r2SCAN meta-GGA gives tetragonal LaPdGeN in P4/nmm, no. 129 a volume of the unit cell (Z = 2) of 140.5 Å³.

PET-OMat-S (machine-learned potential) gives monoclinic In₃AlP₂As₂ in Pm, no. 6 a volume of the unit cell of 211.3 Å³, a number of formula units Z of 1 and a volume per atom of 26.41 Å³.

r²SCAN+rVV10 gives monoclinic CuAl₂SbO₆ in C2/m, no. 12 a volume of the unit cell of 414.8 Å³, a number of formula units Z of 4 and a volume per atom of 10.37 Å³.

DFT (PBEsol) predicts that monoclinic SrSn₅Te₆ in C2/m, no. 12 has a volume of the unit cell (Z = 2) of 771.6 Å³.

r2SCAN meta-GGA gives Cu2SiS3 in Cmc21 a volume of the unit cell (24 atoms) of 418.8 Å³.

r2SCAN meta-GGA gives tetragonal MgZrSb in I4/mmm, no. 139 a volume of the unit cell (12 atoms) of 282.2 Å³.

PBEsol+D3 predicts that cubic Al₃BP₄ in P4̄3m, no. 215 has a volume of the unit cell of 144.0 Å³ and a number of formula units Z of 1.

r2SCAN meta-GGA gives cubic K₂EuIrO₆ in Fm3̄m, no. 225 a volume of the unit cell (40 atoms) of 576.8 Å³ and a volume per atom of 14.42 Å³.

MACE-MPA-0+D3(BJ) (machine-learned potential) gives tetragonal NaTaSO₂ in P4/mmm, no. 123 a volume of the unit cell (5 atoms) of 77.35 Å³ and a volume per atom of 15.47 Å³.

PBE+D3 gives La5Si3 in I4/mcm a volume of the unit cell of 853.1 Å³ and a number of formula units Z of 4.

PET-OMat-S (machine-learned potential) predicts that orthorhombic W₃GeSi₅ in Fmm2, no. 42 has a volume of the unit cell (36 atoms) of 502.3 Å³.

r2SCAN meta-GGA predicts that hexagonal IrB₃ in P6̄m2, no. 187 has a volume of the unit cell of 33.99 Å³, a number of formula units Z of 1 and a volume per atom of 8.497 Å³.

r2SCAN meta-GGA gives tetragonal GdO in P4/mmm, no. 123 a volume of the unit cell (Z = 4) of 169.8 Å³ and a volume per atom of 21.23 Å³.

r2SCAN meta-GGA predicts that triclinic TaNbNi₁₀ in P1̄, no. 2 has a volume of the unit cell of 138.1 Å³, a number of formula units Z of 1 and a volume per atom of 11.51 Å³.

r2SCAN meta-GGA predicts that trigonal Li₂HfP₂ in P3̄m1, no. 164 has a volume of the unit cell of 83.85 Å³ and a number of formula units Z of 1.

r²SCAN+rVV10 predicts that orthorhombic LuTeBr in Pmmn, no. 59 has a volume of the unit cell of 197.1 Å³ and a number of formula units Z of 2.

r2SCAN meta-GGA predicts that Ga3B2P3Sb2 in R3m has a volume of the unit cell (hexagonal axes, 30 atoms) of 587.6 Å³.

r²SCAN0 gives tetragonal KBF₄ in I4₁/a, no. 88 a volume of the unit cell of 317.3 Å³, a number of atoms in the cell of 24 and a volume per atom of 13.22 Å³.

DFT (PBE) predicts that Ti₂CSn MAX phase has a volume of the unit cell (8 atoms) of 120.5 Å³.

DFT (PBEsol) gives rhombohedral Pb₅S₃Te₂ in R3̄m, no. 166 a volume of the unit cell (hexagonal axes) of 856.7 Å³ and a number of formula units Z of 3.

PET-MAD-S 1.6 (machine-learned potential) gives tetragonal SrMg₂PtGe in I4mm, no. 107 a volume of the unit cell of 224.9 Å³ and a number of formula units Z of 2.

DFT (PBE) predicts that tetragonal Mn₂FePd₉ in P4/mmm, no. 123 has a volume of the unit cell (Z = 1) of 179.4 Å³ and a volume per atom of 14.95 Å³.

MACE-MPA-0 (machine-learned potential) gives wurtzite MgS a volume of the unit cell (Z = 2) of 92.78 Å³.

DFT (PBEsol) predicts that monoclinic ZrSiGeO₆ in P2, no. 3 has a volume of the unit cell of 164.2 Å³, a number of atoms in the cell of 9 and a volume per atom of 18.25 Å³.